r2SCAN+rVV10 gives WMo₃Te₂Se₂S₄ in No. 156 an interband onset of 0.97 eV, a sunlight absorbed by an opaque piece of 60 %, a daylight through a 10 nm film of 32 %, a width of hyperbolic range of 0.00 eV and a mean interband ε2 from 800 to 2500 nm of 1.8.
r²SCAN predicts that intermetallic YAg₄In in No. 216 has an interband onset of 0.50 eV, a plasmonic quality −ε1/ε2 at 633 nm of 0.70, a sunlight absorbed by an opaque piece of 28 %, a daylight through a 10 nm film of 16 % and a mean interband ε2 from 800 to 2500 nm of 56.